[ensemble Monte Carlo (on r2SCAN's valleys corrected by HSE06)] HgCd₂O₃ (mercury cadmium oxide) in R3̄m (remark: with imaginary phonons left out, with the atoms held under strain): average electron velocity over the first 50 nm at 100 kV/cm and 600 K = 1.10 10⁷ cm/s, 600 K electron drift velocity under an applied field of 100 kV/cm = 1.26 10⁷ cm/s